Computed values

Within r2SCAN+SOC, orthorhombic SbSe (Imm2, orthorhombic) (remark: The undoped crystal's own electrons and holes change the coefficient by 10 μV/K or more up to 10²⁰ per cm³ at 300 K, up to 10²⁰ at 600 K and up to 10²⁰ at 900 K, and the second set's often at heavier doping and lower temperature too. Those values, of which some even have their sign reversed, hang on the overlap, and on giving electrons and holes the same relaxation time. r2SCAN can close a real gap. HSE06 gives these bands a gap of 0.02 eV) is found to have a undoped Seebeck coefficient (c, 300 K) of 28 μV/K, a undoped Seebeck coefficient (c, 600 K) of 8 μV/K and a undoped Seebeck coefficient (c, 900 K) of -7 μV/K.

cubic Cd₄TeSe₃ (P4̄3m, cubic) was studied in r2SCAN+SOC (remark: The undoped crystal's own electrons and holes change the coefficient by 10 μV/K or more up to 10¹⁸ per cm³ at 900 K, and the second set's often at heavier doping and lower temperature too. Those values hang on the gap, and on giving electrons and holes the same relaxation time. r2SCAN usually makes a gap too narrow. HSE06 gives these bands a gap of 1.21 eV), where its undoped Seebeck coefficient (600 K) equals -512 μV/K and its undoped Seebeck coefficient (900 K) equals -339 μV/K.

Within r2SCAN+SOC, orthorhombic Ag₂CdSnSe₂S₂ (Fmm2, orthorhombic) (remark: The undoped crystal's own electrons and holes change the coefficient by 10 μV/K or more up to 10¹⁹ per cm³ at 600 K and up to 10²⁰ at 900 K, and the second set's often at heavier doping and lower temperature too. Those values, of which some even have their sign reversed, hang on the gap, and on giving electrons and holes the same relaxation time. r2SCAN usually makes a gap too narrow. HSE06 gives these bands a gap of 0.91 eV) is found to have a undoped Seebeck coefficient (c, 300 K) of -454 μV/K, a undoped Seebeck coefficient (c, 600 K) of -247 μV/K and a undoped Seebeck coefficient (c, 900 K) of -181 μV/K.

Within HSE06+SOC, Ta2Co2AlSb (I-42d) is found to have a undoped Seebeck coefficient (a, 900 K) of -159 μV/K, a undoped Seebeck coefficient (c, 600 K) of -568 μV/K and a undoped Seebeck coefficient (c, 900 K) of -482 μV/K.